r2SCAN meta-GGA run on Ni3Ga7 with Zn on 1 of 6 Ni sites and Sn on 6 of 14 Ga sites (remark: it fails the test of stability) finished: volume change on formation from the elements = -9.34 %, formation energy (E_form) = -0.108 eV/atom, formation energy relative to competing phases = 0.16 eV/atom
r2SCAN meta-GGA run on CoGa finished: volume change on formation from the elements = -22.3 %, formation energy (E_form) = -35.4 kJ/mol, formation energy relative to competing phases = -10.4 kJ/mol, E-modulus = 153 GPa, B_0 = 185 GPa, G = 56 GPa